DFT results

YHfGe in P4/nmm by MS0 => cell volume 135.9 Å³, number of atoms in the cell 6
NaCl-type lutetium monosulfide by PBEsol => cell volume 150.1 Å³, number of atoms in the cell 8
GeSiTe3 in P-31m by r2SCAN+rVV10 => cell volume (Z = 2) 291.2 Å³, volume per atom 29.12 Å³
MnAg2 in P4/nmm by r2SCAN (remark: not the ground state) => cell volume (6 atoms) 99.82 Å³
EuSrO2 in P4/mmm by PET-OMat-S (machine-learned potential) => cell volume (4 atoms) 68.22 Å³
Sn3Si3C4Ge2 in Cm by r2SCAN => cell volume 396.1 Å³, number of formula units Z 2
Sn4GeTe5 in I4 by r2SCAN => cell volume (20 atoms) 633.2 Å³
ZrFeNi4 in F-43m by r2SCAN => cell volume 300.5 Å³, number of formula units Z 4, volume per atom 12.52 Å³
PbMo6Se6S2 in R-3 by r2SCAN => cell volume (hexagonal axes, Z = 3) 946.8 Å³
tetragonal strontium titanium trioxide in I4/mcm by PBE => cell volume (Z = 4) 246.1 Å³
Cs2O (dicesium oxide) in P42/mnm by r2SCAN => cell volume (6 atoms) 211.6 Å³
Mn6ZnGaC2 in Fm-3m by r2SCAN => cell volume (Z = 4) 498.0 Å³
AgAuNiBi in P3m1 by PET-OMat-S (machine-learned potential) => cell volume 79.70 Å³, number of atoms in the cell 4
Hf4AlC3 in P63/mmc by MACE-MPA-0 (machine-learned potential) => cell volume 233.3 Å³, number of formula units Z 2, volume per atom 14.58 Å³
TlZnF3 in Pm-3m by HSE06 => cell volume (Z = 1) 72.00 Å³, volume per atom 14.40 Å³
CdAs2 (cadmium diarsenide) in Pna21 by r2SCAN => cell volume (Z = 4) 330.0 Å³
AuAlS2 in P42/m by HSE06 => cell volume (Z = 2) 239.2 Å³
V4C3 in R-3m by PBEsol => cell volume (hexagonal axes, Z = 3) 200.1 Å³, volume per atom 9.529 Å³
TlIO3 (thallium iodate) in R3m by PET-OMat-S (machine-learned potential) => cell volume (hexagonal axes) 296.4 Å³, number of atoms in the cell 15, volume per atom 19.76 Å³
KNdSe2 in R-3m by HISS => cell volume (hexagonal axes) 371.5 Å³, number of atoms in the cell 12, volume per atom 30.95 Å³
WMoN2 in Imm2 by PBEsol => cell volume (16 atoms) 158.2 Å³, volume per atom 9.885 Å³
CaGe2Ir2 in I4/mmm by r2SCAN-L => cell volume 188.8 Å³, number of atoms in the cell 10
PbTiSiO5 in C2/c by HSE06 => cell volume 396.8 Å³, number of formula units Z 4
NiMnV2O7 in C2 by SevenNet-l3i5 (machine-learned potential) => cell volume (Z = 2) 280.5 Å³, volume per atom 12.75 Å³
LiCrO2 (lithium chromite) in C2/m by LDA => cell volume 64.47 Å³, number of atoms in the cell 8
LaAg6Si2 in P4/mmm by HSE06 => cell volume 170.5 Å³, number of formula units Z 1
V4S7 in C2/m by r2SCAN+rVV10 => cell volume (Z = 12) 2354 Å³, volume per atom 17.83 Å³
SrCaFeGeO6 in I-4m2 by PBEsol => cell volume 216.3 Å³, number of atoms in the cell 20
Rb2SrBeH6 in Fm-3m by r2SCAN => cell volume 579.6 Å³, number of atoms in the cell 40
MgHg3O4 in Pmc21 by r2SCAN+rVV10 => cell volume 1177 Å³, number of formula units Z 10
MgAg2In in Fm-3m by r2SCAN+SOC => cell volume (16 atoms) 299.1 Å³
V2SCl3 in C2/c by r2SCAN+U+rVV10 => cell volume 473.8 Å³, number of atoms in the cell 24